Computed values

formula  symmetry  system  theory  heat-carrier mean free path (median) [nm]  median speed of heat-carrying phonons [km/s]  median relaxation time τ of the heat carriers [ps]
In$_2$GaVO$_6$  #146  for T = 300 K  r2SCAN+U  39  3.2  11
Ca$_2$TaWO$_6$  #146  for T = 300 K  r2SCAN+U  17  3.1  4.6